Computed values

Calculations on tetragonal Sn8InTlZn6Ba4 (#121) with r2SCAN meta-GGA yield a volume of the conventional unit cell (Z = 2) of 1084 Å³.
Calculations on NaIrCdH6 (F-43m) with r2SCAN meta-GGA yield a unit-cell volume of 383.8 Å³ and a number of formula units Z of 4.
Calculations on MgZnSi2O6 (R3) with MACE-MPA-0+D3(BJ) (machine-learned potential) yield a unit-cell volume (hexagonal axes) of 269.1 Å³ and a number of formula units Z of 3.
Calculations on monoclinic Si6P2S9 (#5) with HSEsol yield a volume of the conventional unit cell (34 atoms) of 688.8 Å³ and a volume per atom of 20.26 Å³.
Calculations on monoclinic Al5Pt3Si (#15) with r2SCAN meta-GGA yield a unit cell volume of 605.9 Å³, a number of atoms in the cell of 36 and a volume per atom of 16.83 Å³.
Calculations on cubic PdMnTe (#216) with r2SCAN meta-GGA yield a volume of the unit cell of 252.1 Å³, a number of formula units Z of 4 and a volume per atom of 21.01 Å³.
Calculations on monoclinic CrMn2SbS6 (#8) with r2SCAN+rVV10 yield a unit cell volume of 403.8 Å³ and a number of atoms in the cell of 20.
With DFT (PBEsol), we obtain for RbICl (Cmcm) a cell volume V (Z = 8) of 1020 Å³.
With r2SCAN+rVV10, we obtain for monoclinic Zr3Li4O8 (#13) a conventional cell volume of 321.3 Å³, a number of formula units Z of 2 and a volume per atom of 10.71 Å³.
With r2SCAN meta-GGA, we obtain for orthorhombic HgYCsSe3 (#63) a unit-cell volume of 766.6 Å³, a number of formula units Z of 4 and a volume per atom of 31.94 Å³.
Calculations on trigonal CaI2 (#164) with DFT (PBE) yield a unit cell volume (3 atoms) of 140.5 Å³.
Calculations on tetragonal LiSbS2 (#141) with HSE06 hybrid DFT yield a conventional cell volume (Z = 4) of 320.0 Å³.
With PBE+D3(BJ), we obtain for monoclinic Bi2Sb2SeTe5 (#6) a volume of the conventional unit cell (10 atoms) of 317.1 Å³.
With HSE06 hybrid DFT, we obtain for tetragonal GaKTe2 (#122) a conventional cell volume of 590.9 Å³ and a number of formula units Z of 4.
Calculations on Cd2SnSiN4 (I-4) with DFT (PBEsol) yield a volume of the conventional unit cell of 215.6 Å³ and a number of formula units Z of 2.
Calculations on Li9NTe3 (Pm-3m) with DFT (PBEsol) yield a unit cell volume of 219.4 Å³, a number of formula units Z of 1 and a volume per atom of 16.88 Å³.